r2SCAN with hybrid band edges gives the a-Ta₀.₉Si₀.₁O₁.₇₈N₀.₄₅/GaN interface (remark: a learned potential made the glass) a hole barrier height of 0.107 eV.

r2SCAN+rVV10 with HSE06 band edges gives cubic V₃Sb(100) on top of cubic PbS(100) (remark: this method failed a lab check: a barrier's change between two metals on one substrate) a φ_Bp of 0.34 eV.